DFT results

At the r²SCAN level, Ba3In3Ge20 (space group Pm-3n) shows a unit-cell volume (Z = 2) of 1313 Å³.
At the GGA-PBEsol level, InAlPAs (space group Pmm2, No. 25) shows a unit cell volume of 95.95 Å³ and a number of atoms in the cell of 4.